Calculations on MgZn2Al3 in P2/m with PBEsol yield a unit-cell volume (6 atoms) of 98.18 Å³.

Calculations on K2Sn2S3 in I213 with r2SCAN+rVV10 yield a unit-cell volume of 875.0 Å³ and a number of formula units Z of 4.